## Cr2N (P42/mnm)
r²SCAN results
density of states within about 0.2 eV of the Fermi energy: 1.114 states/eV per atom

## As2SeS2 (P21/c), Se antisite on the S site (Se_S), site 4e at 0.06 0.7 0.6, in the growth that favours it most
r2SCAN+rVV10 with HSE06 band edges results
charge-state 0 formation energy (EF at the VB maximum): -0.02 eV

## Bi6PdIr (R-3)
r2SCAN+rVV10 results
σ_abs/V for a small spherical nanoparticle in water at λ = 400–700 nm: 13 μm²/μm³
σ_abs/V for a small spherical nanoparticle in water at λ = 700–1350 nm: 2.8 μm²/μm³

## V2Mn4Al3 (P-3m1)
r2SCAN + spin-orbit coupling results
V orbital magnetic moment (spin quantization axis along c): -0.021 μ_B
m_orb(V) for M ∥ a: -0.019 μ_B

## NiAuO5N (Pbca)
r2SCAN+rVV10 results
magnetic moment per atom: 0.00 μB/atom

## Tb7FeI12 (R-3)
r2SCAN+rVV10 results
nearest-neighbour Tb–Fe distance: 2.61 Å
nearest-neighbour Tb–I distance: 3.03 Å

## Ni4Zn3Al (P4/mmm)
r²SCAN results
interband contribution to ε2 at 0.5 eV: 42
interband contribution to ε2 at 0.75 eV: 22
interband contribution to ε2 at 1 eV: 17
interband contribution to ε2 at 1.25 eV: 17
interband contribution to ε2 at 1.5 eV: 16
interband contribution to ε2 at 2 eV: 12

## Ag5F4Br (I4/m), (100) slab, 3.9 Å film
HSEsol results
surface EA: 3.92 eV